Simulation summary

r²SCAN predicts that VW3Mo4 (space group #47) has an average Bader volume of V of 10.8 Å³, an average Bader volume of W of 16.6 Å³ and an average Bader volume of Mo of 15.7 Å³. r²SCAN gives Au9Ga2Bi (space group P6/mmm) a ħω_p of 5.30 eV, an RMS Fermi velocity of 8.86 ×10⁵ m/s, a ρ0 × λ of 16.2 ×10⁻¹⁶ Ω m², a minimum plasma frequency of 5.23 eV, a Drude plasma energy (maximum over directions) of 5.34 eV and a resistivity–mean free path product along the best axis of 15.9 ×10⁻¹⁶ Ω m².